DFT results

When Mg2Al2S2Se3 (P-3m1) is calculated with HSE06+D3, the unit cell volume is 197.7 Å³, the number of atoms in the cell is 9 and the volume per atom is 21.97 Å³.

When tetragonal MgBeGe$_{2}$As$_{4}$ (I$\bar{4}$, tetragonal) is calculated with optPBE-vdW, the unit cell volume (Z = 2) is 370.6 Å³ and the volume per atom is 23.16 Å³.

When tetragonal Nb$_{3}$S$_{2}$ (I4/mmm, tetragonal) is calculated with GFN1-xTB (tight binding) (remark: doubtful: it relaxed to a cell whose proportions differ from the given one's by over 8%), the unit cell volume (10 atoms) is 164.2 Å³.

We ran rVV10 on stibnite Sb$_{2}$S$_{3}$ and found that its unit cell volume is 509.6 Å³, its number of formula units Z is 4 and its volume per atom is 25.48 Å³.

We ran r2SCAN+D3(BJ) on Mo3WTe8 (Pm) and found that its unit cell volume is 310.3 Å³ and its number of atoms in the cell is 12.

When rhombohedral Tl$_{3}$SbS$_{3}$ (R3m, rhombohedral) is calculated with MACE-MPA-0 (machine-learned potential), the unit cell volume (hexagonal axes) is 635.4 Å³ and the number of formula units Z is 3.

When filled beta-cristobalite-type CsTaN2 (Fd-3m) is calculated with PBE, the unit cell volume is 716.5 Å³ and the number of atoms in the cell is 32.

When Cu2MoO6 (P42/mnm) is calculated with r²SCAN, the unit cell volume is 182.7 Å³ and the number of formula units Z is 2.